Simulation summary

C10H8N2O4Zn (P-1) | r²SCAN+rVV10 shifted to the HSE06 gap | long-wavelength index of refraction: 1.83 | ε_∞: 3.34 | index of refraction at 589 nm: 1.89 | Δn (long-wavelength limit): 0.294 | birefringence at a wavelength of 589 nm: 0.322 | Abbe number V_d: 17
BaSnSb2 (I4/mcm) | r²SCAN+rVV10 | optical dielectric constant (real part, 633 nm): 18 | imaginary relative permittivity (2nk) at 633 nm: 18
Pd5CdP (P4/mmm), (100) surface plane, Pd2Cd termination above Pd3P | DFT (r2SCAN) | workfunction: 4.40 eV
FeGaTeO6 (P-31c) | r²SCAN + SOC | magnetic anisotropy constant K: -0.32 MJ/m³ | magnetocrystalline anisotropy energy: -0.19 meV per magnetic atom
Ca2AuIn (Fm-3m) | DFT (r2SCAN) | theoretical density: 6.32 g/cm^3 | E_compound − E_competing phases: 84 meV/atom | atomisation energy per atom: 3.13 eV per atom | density of states at the Fermi level: 0.53 per eV per atom
RbNa2P (R-3m) | DFT (r2SCAN) | atomic volume: 29.3 Å³/atom
CdSiP2 (I-42d), on the r2SCAN structure | G0W0 from r²SCAN, plus r²SCAN's shift by spin-orbit coupling | calculated band gap: 2.12 eV [lab value: band gap 2.1 eV (chalcopyrite, 300 K)]
SrY3Ru (Pmma) | DFT (r2SCAN) | magnitude of e²qQ/h at the Ru site: 113 MHz | highest Ru NQR frequency: 33.6 MHz